DFT results

According to r²SCAN, PbCu16Cd7Si8S32(100) [#8] has a surface energy of 0.24 J/m2.
According to WC, KNaMg2Bi2 [#99] has a calculated bandgap energy of 0.22 eV.
At the r²SCAN level, Rb3TlCu2F9 [#164] shows a calculated Eg (with SOC) of 0.00 eV.
At the r²SCAN level, KNaPuF6 [#163] shows a VB1–VB2 splitting in the spin channel of the VBM of 0.00 eV and a ΔE to VB top of opposite spin of 2.76 eV.